- ZrTiV4Mo6 (space group C2/m): DFT (PBEsol) (remark: without LO-TO splitting) ω_max(Γ) 295 1/cm
- Li2AlO(BO3) (space group P21/c): r2SCAN meta-GGA (remark: without LO-TO splitting) ω_max(Γ) 1431 1/cm
- TiRh5 (space group Cmmm): MACE-MPA-0 (machine-learned potential) (remark: without LO-TO splitting) ω_max(Γ) 210 1/cm
- Ba2LaTaO6 (space group C2/m): DFT (PBEsol) (remark: without LO-TO splitting) ω_max(Γ) 771 1/cm
- Al2Se3 (aluminum selenide) (space group Imm2): r²SCAN+rVV10 (remark: without LO-TO splitting) ω_max(Γ) 420 1/cm
- LaAu5S4 (space group P-1): r2SCAN meta-GGA (remark: without LO-TO splitting) ω_max(Γ) 358 1/cm
- RhSbAs (space group P2_1/c): r2SCAN meta-GGA (remark: without LO-TO splitting) ω_max(Γ) 273 1/cm
- MnSnF4 (space group P-1): r²SCAN+U (remark: without LO-TO splitting) ω_max(Γ) 452 1/cm
- LuZr2N3 (space group I4/mmm): DFT (PBEsol) (remark: without LO-TO splitting) ω_max(Γ) 506 1/cm
- Sr2SnO4 (strontium orthostannate) (space group Cmce), at 2.5 GPa: rigid-ion Morse (force field) (remark: doubtful; without LO-TO splitting) ω_max(Γ) 900 1/cm
- Ba2LaBiO6 (space group R-3): DFT (PBEsol) (remark: without LO-TO splitting) ω_max(Γ) 631 1/cm
- LiClO2 (lithium chlorite) (space group P4_2/ncm): r²SCAN+rVV10 (remark: without LO-TO splitting) ω_max(Γ) 842 1/cm
- Zn2Sn3O8 (space group P63mc): r2SCAN meta-GGA (remark: without LO-TO splitting) ω_max(Γ) 671 1/cm
- Na3H2At (space group I4/mmm), +2% biaxial strain in the (001) plane: DFT (PBEsol) (remark: without LO-TO splitting) ω_max(Γ) 767 1/cm
- Ba5B4TeO14 (space group P4/mnc): r2SCAN meta-GGA (remark: without LO-TO splitting) ω_max(Γ) 1449 1/cm
- Cs3TaS2Po2 (space group Fmm2): DFT (PBEsol) (remark: without LO-TO splitting) ω_max(Γ) 433 1/cm